{"compound": "BiRhS2", "space_group": "P3m1", "method": "r2SCAN+rVV10", "optical reflectivity R at 450 nm [%]": 46, "optical reflectivity R at 550 nm [%]": 49, "optical reflectivity R at 633 nm [%]": 48, "optical reflectivity R at 650 nm [%]": 49}
{"compound": "Ba2SnTiO6", "space_group": "P4/mmm", "system": "initialized in the P4/mmm phase", "method": "WC", "theoretical lowest direct band-gap energy E_dir [eV]": 2.634}
{"compound": "double perovskite Sr2DyNbO6", "system": "Zr-on-Dy substitution (Zr(Dy))", "method": "r2SCAN with HSE06 band edges", "remark": "further charges may be stable", "zero-phonon line energy E_ZPL for capture of a hole by the defect with charge 0 [eV]": 4.34, "relaxation energy for hole capture in charge state 0 [eV]": 0.74, "average phonon energy for hole capture in charge state 0 [meV]": 81, "lower-bound Huang-Rhys factor for capture of a hole by the defect with charge 0": 9.1, "ΔEb (classical, nonradiative hole capture, q = 0) [eV]": 4.39, "Eem (radiative h⁺ capture, initial charge 0) [eV]": 3.60}
{"compound": "K2NaRuCl6", "space_group": "C2/m", "method": "r2SCAN+rVV10", "energy above the ground-state hull [meV/atom]": 22, "crystal binding energy relative to isolated atoms [eV atom⁻¹]": 3.44, "calculated density [g cm⁻³]": 2.79}
{"compound": "TiVSi4(001) surface", "space_group": "C2/m", "system": "14.2 Å thin film", "method": "HSE", "near-Fermi-level density of states (DOS, window half-width ≈ 0.2 eV) [states/eV per atom]": 0.304}
{"compound": "Mg2Cr2O7", "space_group": "C2/m", "method": "r2SCAN+U", "elastic tensor component C46 [GPa]": 4.1}
{"compound": "FeNp2N3", "space_group": "Immm", "system": "Mössbauer hyperfine parameters of 237Np", "method": "r²SCAN", "Np Mössbauer isomer shift with respect to NpAl2 [mm/s]": 1}
{"compound": "Hf6C2ON3", "space_group": "C2/m", "method": "r²SCAN", "ε″ (interband, 0.5 eV)": 47, "ε″ (interband, 0.75 eV)": 55, "ε″ (interband, 1 eV)": 53, "ε″ (interband, 1.25 eV)": 41, "ε″ (interband, 1.5 eV)": 21, "ε″ (interband, 2 eV)": 7.4}
{"compound": "Zn(NO3)2·2H2O", "space_group": "P21/c", "method": "r2SCAN+rVV10", "occupation n_2p per O atom": 4.7, "DOS-weighted average of E − E_VBM over occupied O 2p states [eV]": -3.58}
{"compound": "Ra2Cu(OH)6", "space_group": "P21/c", "method": "r²SCAN", "μ_Cu [μB]": 0.67}
{"compound": "kotulskite (PdTe)", "space_group": "P63/mmc", "method": "r²SCAN", "remark": "without LO-TO splitting", "highest Γ-point phonon frequency [cm-1]": 166}
{"compound": "NaTaWN4", "space_group": "P-1", "method": "r²SCAN", "calculated density [g cm⁻³]": 7.66, "crystal binding energy relative to isolated atoms [eV atom⁻¹]": 5.90}
{"compound": "Ca3YRhO6", "space_group": "R-3c", "method": "r²SCAN", "maximum phonon frequency [cm-1]": 638, "frequency of the highest longitudinal optical (LO) mode at the Γ point [cm-1]": 638, "average phonon frequency [cm-1]": 312, "Debye temperature from the mean lattice vibrational frequency [K]": 599, "largest phonon band gap [cm-1]": 20, "zero-point vibrational energy (ZPVE) [meV/atom]": 58.1}
{"compound": "glassy B-N-H (20 at.% N and 17 at.% H, balance B, mass density 2.378 g cm⁻³)", "method": "r2SCAN+rVV10", "remark": "a learned potential made the glass", "E-modulus [GPa]": 331.568, "mean coordination number ⟨r⟩": 4.776, "avg. bond length [Å]": 1.687, "formation energy [eV atom⁻¹]": -0.282, "scalar pressure [GPa]": 4.168}
{"compound": "Sr3Sc2Si3O12", "space_group": "Ia-3d", "method": "r²SCAN", "formation energy from the elements [eV atom⁻¹]": -3.41}
{"compound": "Ba3MgRe2O9", "space_group": "P-3m1", "method": "HSE", "magnitude of the largest Re magnetic moment within atomic spheres [μB]": 0.79, "magnitude of the largest O magnetic moment within atomic spheres [μB]": 0.12}
{"compound": "La3Pd2Ga2", "space_group": "Pbcm", "method": "r²SCAN", "plasma frequency [eV]": 1.84, "rms electron group velocity at EF [×10⁵ m/s]": 2.39, "ρ0λ product [×10⁻¹⁶ Ω m²]": 37.3, "min. plasma freq. [eV]": 1.59, "Drude plasma energy (maximum over directions) [eV]": 1.99, "ρλ product along the best axis [×10⁻¹⁶ Ω m²]": 32.5}
{"compound": "BaAlSi5O2N7", "space_group": "P1", "method": "r²SCAN", "bulk-to-shear modulus ratio": 1.75, "longitudinal wave velocity [km s⁻¹]": 8.84, "shear sound velocity [km s⁻¹]": 5.03, "Debye sound velocity vD [km s⁻¹]": 5.60, "θ_Debye [K]": 723, "minimum lattice thermal conductivity κ_min [W m-1 K-1]": 2.0}
{"compound": "Mg2GaAl", "space_group": "P21/m", "method": "r²SCAN", "Al quadrupolar coupling constant CQ (absolute value) [MHz]": 7.44, "highest zero-field quadrupole resonance frequency of the Al nuclei [MHz]": 2.23}
{"compound": "Ag2HgGeSeS3", "space_group": "Cm", "method": "HSE06 + SOC", "Seebeck coefficient S of the undoped material at 600 K [μV/K]": -623, "Seebeck coefficient S of the undoped material at 900 K [μV/K]": -415}
{"compound": "BiCu2GaSe4", "space_group": "I-42m", "method": "r2SCAN+rVV10", "energy above the ground-state hull [meV/atom]": 89, "crystal binding energy relative to isolated atoms [eV atom⁻¹]": 3.44, "calculated density [g cm⁻³]": 6.18, "energy of formation including the spin-orbit interaction [eV atom⁻¹]": -0.334}
{"compound": "tetragonal beta-bismuth trioxide", "system": "hole transport", "method": "r2SCAN + SOC", "remark": "The holes are so heavy that they may hop rather than move in bands, which the calculation assumes", "maximum PF/τ at room temperature [×10¹⁰ W/(m K² s)]": 13, "maximum PF/τ at 600 K [×10¹⁰ W/(m K² s)]": 21, "maximum PF/τ at 900 K [×10¹⁰ W/(m K² s)]": 24}
{"compound": "silver hexafluoroantimonate(V) (AgSbF6)", "space_group": "Ia-3", "method": "r²SCAN", "EFG tensor eigenvalue Vzz for F [×10²¹ V/m²]": 16.4, "ηQ(F)": 0.08}
{"compound": "Ta2VPd8", "space_group": "C2/m", "method": "r²SCAN", "first-neighbor distance r(Ta–Pd) [Å]": 2.66, "first-neighbor distance r(V–Pd) [Å]": 2.73}